Compound; Symmetry; Theory; Result
KLaTc2O6; #65; r2SCAN; "largest atomic moment 1.38 μB; magnetisation 0.00 T; lead of parallel spins over the best other order -379 meV per magnetic atom"
Mn3NiZnB4; Imm2; r2SCAN; "largest atomic moment 2.69 μB; magnetisation 1.08 T; size of the spin polarisation at Fermi level 17 %; lead of parallel spins over the best other order 2 meV per magnetic atom"